First-principles data

When Li2La2Mn3O10 (space group I4/mmm) is calculated with DFT-r2SCAN (remark: another spin order may be lower), the net magnetic moment is 8.99 μB/formula unit.